Calculated properties

Within PET-OMat-S+D3(BJ) (machine-learned potential), monoclinic H4MgZnO4 in C2/m is found to have a unit cell volume of 161.3 Å³ and a number of atoms in the cell of 20.
orthorhombic NbCu3Se2S2 in Cmm2 was studied in PBEsol, where its volume of the conventional unit cell (Z = 2) equals 334.6 Å³ and its volume per atom equals 20.91 Å³.
Within r²SCAN, triclinic Ir3Ti4 in P-1 is found to have a conventional cell volume (14 atoms) of 209.0 Å³.
Within r²SCAN, tetragonal NbZr in P4/nmm is found to have a conventional cell volume of 82.36 Å³, a number of atoms in the cell of 4 and a volume per atom of 20.59 Å³.